| Compound | Symmetry | Functional | Remark | Mixing energy relative to BaSrO₂ and BaCaO₂ in the P6̄m2 structure [meV per atom] |
|---|---|---|---|---|
| Ba3 Ca1 O6 Sr2 | P6̄2m, No. 189 | optB88-vdW | doubtful: it includes the strain energy of another functional's geometry | 3.154 |